[MACE-MPA-0 (machine-learned potential)] AlCuTa (space group Imma): cell volume (12 atoms) = 173.3 Å³